Computed values

Calculations on YB3C3 (#223) with DFT-PBE yield a unit cell volume of 111.0 Å³ and a number of formula units Z of 2.
With PET-OMat-S+D3(BJ) (machine-learned potential), we obtain for C4H20B4Cl2N2O6 (#2) a unit cell volume (38 atoms) of 361.9 Å³.
Calculations on Mg2TaPt3Sb3 (#9) with DFT-r2SCAN yield a unit cell volume (Z = 4) of 745.2 Å³.
Calculations on K2Zn(CN)4 (#227) with vdW-DF3-opt2 yield a unit cell volume of 1924 Å³ and a number of atoms in the cell of 88.
Calculations on BiAsSb2Se3Te3 (#6) with PBE+D3(BJ) yield a unit cell volume (20 atoms) of 567.1 Å³ and a volume per atom of 28.36 Å³.
With DFT-r2SCAN, we obtain for TlRhSe2 (R-3m) a unit cell volume (hexagonal axes, Z = 3) of 273.8 Å³ and a volume per atom of 22.82 Å³.
Calculations on MgGeSbAsO8 (#8) with vdW-DF2 yield a unit cell volume of 308.9 Å³, a number of atoms in the cell of 24 and a volume per atom of 12.87 Å³.
With SevenNet-l3i5 (machine-learned potential), we obtain for Cu3Se2 (#155) a unit cell volume (hexagonal axes, Z = 3) of 255.0 Å³.
With DFT-r2SCAN, we obtain for Li4Y3ThS8 (#166) a unit cell volume (hexagonal axes) of 991.2 Å³ and a number of formula units Z of 3.
Calculations on Ba3Cu (#65) with r2SCAN+rVV10 yield a unit cell volume of 415.9 Å³ and a number of formula units Z of 2.
Calculations on Hg5In2S8 (#5) with DFT-r2SCAN yield a unit cell volume of 786.3 Å³ and a number of atoms in the cell of 30.
With DFT-HSE06, we obtain for LiLuZn (#189) a unit cell volume of 186.9 Å³, a number of atoms in the cell of 9 and a volume per atom of 20.76 Å³.
Calculations on Cu2ZrI6 (#7) with r2SCAN+D4 yield a unit cell volume of 650.7 Å³, a number of atoms in the cell of 18 and a volume per atom of 36.15 Å³.
With EAM (force field), we obtain for Ni2AuAl4 (#166) a unit cell volume (hexagonal axes, Z = 3) of 370.0 Å³.
With r2SCAN+rVV10, we obtain for α-SnSe (#62) a unit cell volume (8 atoms) of 218.3 Å³ and a volume per atom of 27.29 Å³.
Calculations on CdHg2ZnTe4 (I-4) with sX-LDA yield a unit cell volume of 521.8 Å³, a number of atoms in the cell of 16 and a volume per atom of 32.61 Å³.